Calculated properties

* TlAgBr₂Cl₂ (Cm): PET-OMat-S+D3(BJ) (machine-learned potential) unit cell volume (Z = 2) 328.4 Å³
* InAgGeSe₄ (I4̄): DFT (r2SCAN) unit cell volume (Z = 2) 376.5 Å³
* PtPb (P63/mmc): hybrid DFT (HSE06) volume of the conventional unit cell (4 atoms) 88.16 Å³, volume per atom 22.04 Å³
* SnCuLaS₃ (P2₁/m): hybrid DFT (HSE06) (remark: doubtful: this method may have relaxed the cell to another structure than the given one) unit cell volume 297.8 Å³, number of formula units Z 2, volume per atom 24.82 Å³
* InBSb2 (R3): DFT (LDA) unit cell volume (hexagonal axes) 866.9 Å³, number of formula units Z 9
* indium monoiodide (Cmcm): PET-OMAD-S (machine-learned potential) unit cell volume (Z = 4) 276.0 Å³, volume per atom 34.49 Å³
* wurtzite aluminium nitride (P6₃mc): DFT (r2SCAN) volume of the unit cell 41.54 Å³, number of atoms in the cell 4, volume per atom 10.38 Å³
* diamond cubic elemental silicon: DFT (PBE) unit-cell volume 163.1 Å³, number of atoms in the cell 8
* Zn₃Be₃S₂Se₄ (Cm): DFT (PBEsol) conventional cell volume (24 atoms) 444.2 Å³
* MgTiMo2O6 (Imm2): DFT (r2SCAN) unit-cell volume (Z = 2) 225.6 Å³, volume per atom 11.28 Å³
* K₂N₄O₃ (Pmc2₁): r²SCAN+rVV10 unit cell volume 265.9 Å³, number of formula units Z 2
* WSbO5F (Imma): DFT (r2SCAN) conventional cell volume (Z = 4) 554.6 Å³
* rock-salt strontium monoselenide: vdW-DF3-opt2 unit-cell volume 241.6 Å³, number of formula units Z 4
* CdI2-type stannic selenide: optB88-vdW unit-cell volume (Z = 1) 82.38 Å³
* cadmium monochloride (Cmc2₁): r²SCAN+rVV10 conventional cell volume (Z = 8) 432.8 Å³
* PdIrSc₂ (Cmmm): TM cell volume V (8 atoms) 136.7 Å³
* SrCN₃H₃ (P6₃/m): DFT (PBE) volume of the conventional unit cell (16 atoms) 186.9 Å³
* ZnTe (P6422): DFT (PBEsol) unit-cell volume 150.5 Å³, number of atoms in the cell 6, volume per atom 25.08 Å³
* Sr₃PrMg₈P₈O₃₂ (P3): PBE0 unit cell volume (Z = 1) 723.3 Å³, volume per atom 13.91 Å³
* GdMnO3 (Pnma): B3LYP conventional cell volume (20 atoms) 240.0 Å³
* HfP₂S₇ (Fddd): r²SCAN+rVV10 unit-cell volume (160 atoms) 3797 Å³
* BiAcRa₂O₆ (R3̄): DFT (r2SCAN) volume of the unit cell (hexagonal axes) 548.7 Å³, number of atoms in the cell 30
* B1 lutetium monosulfide: DFT (PBEsol) unit cell volume 149.4 Å³, number of formula units Z 4, volume per atom 18.68 Å³
* BiSr₂NaS₄ (Cmmm): DFT (r2SCAN) unit cell volume (Z = 2) 417.4 Å³, volume per atom 26.09 Å³
* SiGe (R3̄m): DFT (PBE) unit cell volume (hexagonal axes, 12 atoms) 265.1 Å³, volume per atom 22.09 Å³
* SnGa₂Ni₂ (P3̄m1): PET-OMat-S (machine-learned potential) unit cell volume 78.74 Å³, number of atoms in the cell 5
* Sn₃In₂Pd₃ (R3̄m): SOGGA11 cell volume (hexagonal axes, 24 atoms) 518.2 Å³
* ZnTa₃ (Pmm2): MACE-MPA-0 (machine-learned potential) conventional cell volume (Z = 1) 69.04 Å³, volume per atom 17.26 Å³
* rutile-type iridium(IV) oxide: DFT (PBEsol) cell volume V (Z = 2) 63.65 Å³, volume per atom 10.61 Å³
* HfTi₂CN₂ (I4/mmm): optB86b-vdW conventional cell volume (12 atoms) 126.4 Å³
* HgAuCsTe₂ (Cmme): hybrid DFT (HSE06) conventional cell volume 780.4 Å³, number of formula units Z 4
* Ni₈CAs (P4/mmm): MACE-MPA-0 (machine-learned potential) unit cell volume 129.7 Å³, number of atoms in the cell 10, volume per atom 12.97 Å³